formula; symmetry; theory; remark; result
Fe2CoSn; Cmcm; r²SCAN; -; bulk modulus 119 GPa
La3Y2Sb3; P6_3/mcm; r2SCAN+rVV10; -; electronic density of states at the Fermi level N(EF) 0.74 per eV per atom
CaFeB; P4/nmm; r2SCAN+rVV10; -; "unscreened free-electron (Drude) plasma energy 2.74 eV; minimum principal-axis bare plasma energy ħω_p,min 1.34 eV; ħω of the lowest plasmon 11.00 eV; solar absorptance αs (opaque) 54 %; T_vis of a 10 nm film 47 %; hyperbolic bandwidth 0.00 eV"
a-ZnO–SnO2–In2O3–Ga2O3 (38.5 mol% ZnO, 37.3 mol% SnO2, 18 mol% In2O3, 6.2 mol% Ga2O3); -; r2SCAN+rVV10; a learned potential made the glass; "Cahill-Watson-Pohl minimum thermal conductivity at T = 300 K 0.94 W/m·K; high-temperature amorphous limit of thermal conductivity (Cahill–Pohl) 1.1 W/m·K; longitudinal acoustic velocity 5.19 km s⁻¹; vT 2.55 km s⁻¹"